## rhombohedral SbAs<sub>2</sub>Se<sub>2</sub> (R-3m)
vdW-DF-cx results
formation energy per atom: -0.10 eV per atom

## Al2TeS5 (R-3m)
r2SCAN+rVV10 results
formation energy per atom: -0.67 eV per atom

## BeCd2ZnS4 (R3m)
DFT-LDA results
remark: doubtful: it includes the strain energy of another functional's geometry
formation energy per atom: -0.75 eV per atom

## orthorhombic Ca<sub>3</sub>PdZn<sub>2</sub> (Pnma)
r²SCAN results
formation energy per atom: -0.42 eV per atom

## hexagonal Ba<sub>2</sub>Sr<sub>2</sub>Pt<sub>2</sub>AuZn (P-6m2), superlattice period 2 + 2
DFT-LDA results
remark: doubtful: it includes the strain energy of another functional's geometry
formation energy per atom: -0.54 eV per atom

## Na2CuCrF7 (Pnma)
r2SCAN+U results
formation energy per atom: -2.75 eV per atom

## monoclinic CuHg<sub>3</sub>AlO<sub>5</sub> (P2<sub>1</sub>)
r²SCAN results
formation energy per atom: -1.16 eV per atom

## trigonal Ir<sub>2</sub>Rh<sub>3</sub>Ag (P3m1)
GGA-PBEsol results
formation energy per atom: 0.12 eV per atom